DFT results

r²SCAN+U predicts that Rb$_{2}$PbPuBr$_{8}$ (P2/m, no. 10) has a ΔE$_{hull}$ of 81 meV atom⁻¹ and a density ρ of 4.22 g/cm3.
LDA gives Mg$_{2}$Si$_{2}$As$_{3}$P (C2, no. 5) (remark: doubtful: it includes the strain energy of another functional's geometry) an E$_{f}$ of -0.33 eV/atom.
r²SCAN+rVV10 gives Sc$_{3}$BiSeTe$_{5}$ (Cm, no. 8) an average volume per atom of 30.3 Å^3/atom.
r²SCAN gives ScPd$_{2}$Zn (I4/mmm, no. 139) a compression modulus of 140 GPa.
r²SCAN+rVV10 gives BaHI (P4/nmm, no. 129) (calculated at 300 K) a median MFP of heat-carrying phonons of 12 nm, a median speed of heat-carrying phonons of 1.5 km s⁻¹ and a median relaxation time τ of the heat carriers of 9.1 ps.
r²SCAN predicts that CoRuSn$_{4}$ (I422, no. 97) has a ρλ along the worst axis of 26.1 ×10⁻¹⁶ Ω m².
r²SCAN predicts that YMnAl11 (C2/m) has an Y 4d contribution to N(E$_{F}$) in states per eV per Y atom of 0.62, a Mn 3d contribution to N(E$_{F}$) in states per eV per Mn atom of 0.79 and an Al 3p contribution to N(E$_{F}$) in states per eV per Al atom of 0.22.
r²SCAN predicts that ScMg$_{3}$Zr$_{3}$ (P6$_{3}$/m, no. 176) has a computed band gap of 0.00 eV.
r²SCAN gives BaSrIn$_{2}$Se$_{5}$ (Cmc2$_{1}$, no. 36) an E$_{f}$ of -1.43 eV/atom.
r²SCAN predicts that BaAl$_{2}$GeSi (P3m1, no. 156) has a CIELAB lightness L* of 71, a CIELAB a* of 0.00, a b* (CIELAB color) of -8 and a colour coordinate C* (CIELAB) of 8.
r²SCAN gives Sn$_{3}$PS$_{4}$F$_{3}$ (R3, no. 146) (remark: signs depend on the cell's orientation) a Pockels coefficient r$_{51}$ of -7.90 pm/V, a Pockels coefficient r$_{13}$ of -5.02 pm/V, a Pockels coefficient r$_{11}$ of 2.41 pm/V, a Pockels coefficient r$_{22}$ of -2.31 pm/V, a Pockels coefficient r$_{33}$ of -1.11 pm/V and a Pockels coefficient r$_{41}$ of 0.82 pm/V.
WC gives Ba$_{8}$SbAs$_{3}$ (Amm2, no. 38) (remark: doubtful: it includes the strain energy of another functional's geometry) a mixing energy relative to Ba$_{2}$As and Ba$_{2}$Sb in the I4/mmm structure of 9.107 meV atom⁻¹.